Calculated properties

Within HSE06 with spin–orbit coupling, AlGaP (Al fraction 0.75)/AlGaP (Al fraction 0.9375) on a (110) GaP substrate is found to have a conduction band offset of Al0.9375Ga0.0625P with respect to Al0.75Ga0.25P of -0.104 eV, a valence band offset of Al0.75Ga0.25P with respect to Al0.9375Ga0.0625P of 0.100 eV, a theoretical band gap E_g of Al0.75Ga0.25P of 2.196 eV and a theoretical band gap E_g of Al0.9375Ga0.0625P of 2.192 eV.

tetragonal YMn2Al2 (I4/mmm) was studied in GGA-PBEsol (remark: not the ground state), where its atomic volume equals 17.3 Å^3/atom.

monoclinic Nb9Mo (P21/m) was studied in r²SCAN, where its atomic volume equals 17.7 Å^3/atom.

Within r2SCAN+rVV10, trigonal Mn2SBr2 (P-3m1) is found to have an atomic volume of 22.4 Å^3/atom.

Within r2SCAN+rVV10, triclinic C13H12N2O3 (P-1) is found to have a convex hull distance ΔE_hull of 219 meV per atom, a cohesive energy E_c of 5.08 eV/atom and a density ρ of 1.52 g/cm3.

Within r²SCAN, MgCu2Si (Cmcm) is found to have an E_form of -0.09 eV/atom.

Within r²SCAN, cubic PbZn3S4 (P-43m) is found to have a lowest zone-center optical phonon frequency (negative if imaginary) of 57.80 1/cm.

monoclinic La2Co2Si2C (C2/m) was studied in r²SCAN (remark: With all its spins parallel, the crystal lies 16 meV per spin above this order in r2SCAN, which is far less than in the model. So its spins don't follow the model, and none of these values can be relied on), where its mean Co spin moment together with the spin it induces in its surroundings equals 0.53 μB.